Calculated properties

[r2SCAN meta-GGA] Nb2B3 in Cmcm: 4d-projected electron count per Nb site in the occupied bands = 4.1, centre of gravity of the occupied Nb 4d states with respect to the Fermi energy = -3.83 eV, 2p-projected electron count per B site in the occupied bands = 2.5, centre of gravity of the occupied B 2p states with respect to the Fermi energy = -5.51 eV
[r2SCAN meta-GGA] SrCa6O(PO4)4 in R-3m: d_NN(P–O) = 1.53 Å, d_NN(Ca–O) = 2.36 Å, d_NN(Sr–O) = 2.78 Å
[r2SCAN + SOC] ordered In0.75Al0.25Sb in I-42m, holes (remark: The undoped crystal's own electrons and holes change the coefficient by 10 μV/K or more up to 10¹⁸ per cm³ at 600 K and up to 10¹⁹ at 900 K, and the second set's often at heavier doping and lower temperature too. Those values, of which some even have their sign reversed, hang on the gap, and on giving electrons and holes the same relaxation time. r2SCAN usually makes a gap too narrow. HSE06 gives these bands a gap of 0.64 eV): S (600 K, doping 1e+18 cm⁻³) = 445 μV/K, S (600 K, doping 1e+19 cm⁻³) = 313 μV/K, S (600 K, doping 1e+20 cm⁻³) = 142 μV/K, S (600 K, doping 1e+21 cm⁻³) = 53 μV/K
[r2SCAN+U] LiGaCrO4 in C2/c: CBM effective mass = 3.10 m0
[r2SCAN+rVV10] In5P3Te3 in Pmm2: centre of gravity of the occupied Te 5s states with respect to the Fermi energy = -11.45 eV, 5p-projected electron count per Te site in the occupied bands = 4.3, centre of gravity of the occupied Te 5p states with respect to the Fermi energy = -2.97 eV
[r2SCAN meta-GGA] Ti4VRh3 in I4/mmm: real part of the dielectric constant at a wavelength of 633 nm = -12, imaginary permittivity ε″ at 633 nm = 36
[r2SCAN+U] Rb2LiMoF6 in Fm-3m: E_above_hull = 0.0 meV per atom, ρ_calc = 4.44 g cm⁻³
[r2SCAN+U and HSE06] Na2Mn3Cl8 in R-3m: static k value = 6.3
[r2SCAN+rVV10 with HSE06 band edges] Al(100) [Fm-3m]/TlInTe2(211) [I4/mcm] stack, fit 4 (remark: this method failed a lab check: a barrier's change between two metals on one substrate): Φ_Bn = 0.309 eV, Φ_Bp = 0.603 eV
[r2SCAN+rVV10] Pb31MnSe32 in Pm-3m: ρ_calc = 8.15 g cm⁻³, E_compound − E_competing phases = 9 meV per atom, cohesive energy = 3.58 eV per atom, density of states at the Fermi energy = 0.00 per eV per atom
[r2SCAN meta-GGA] YNiAl4Ge2 in R-3m (remark: metallic, and in good metals electrons carry most of the heat): Wiedemann–Franz estimate of κ_e at T = 300 K = 48 W m⁻¹ K⁻¹, bulk/shear modulus ratio = 1.43, longitudinal wave speed c_L = 6.37 km/s, transverse speed of sound = 3.83 km/s, mean sound velocity v_m = 4.23 km/s, Debye temperature T_D = 477 K, κ_ph,min = 1.1 W m⁻¹ K⁻¹
[HSE06 hybrid DFT] Rb3Nb3O6(BO3)2 in P31m: calculated energy gap = 4.06 eV
[HSE06 hybrid DFT] Ag7ScF12 in R-3: calculated band gap in one spin channel = 3.40 eV
[r2SCANh] Sr6CdHf(BO3)6 in R-3 (remark: without LO-TO splitting): highest optical phonon frequency at Γ = 1356 cm-1
[r2SCAN+rVV10 with HSE06 band edges] Pm-3m RuAl(100) on P63mc InN(11-20) (remark: this method failed a lab check: a barrier's change between two metals on one substrate): Φ_Bn = -0.885 eV, Φ_Bp = 1.57 eV
[HSE06 + SOC] zinc-blende BAs: σ/τ (undoped, 900 K) = 0.00022 ×10¹⁸ per Ω m s